First-principles data

| Compound | Symmetry | Case | Functional | Remark | Result |
|---|---|---|---|---|---|
| tetragonal Ni1 O6 Pd1 Te1 | P42nm | - | r2SCAN+U | - | energy separation to the next valence band of the same spin 0.00 eV |
| trigonal hafnium zirconium bismuth phosphide (Hf3ZrBi2P2) | P3m1 | - | DFT-PBEsol | - | minimum optical phonon frequency ω_min at the Γ point (imaginary modes negative) 70.14 1/cm |
| tetragonal calcium tin telluride (CaSn4Te5) | I4/mmm | (110) face, CaSn4Te5 termination above CaSn4Te5 | r2SCAN+rVV10 | - | specific surface energy 0.4 J/m2 |
| Zn4SeS3 | R3m | Se on Zn's site, site 3a at 0 0 0.5 | DD-RSH-CAM | further charges may be stable | ε(1-/2-) − Ev 2.44 eV; Ec − ε(1-/2-) 0.90 eV |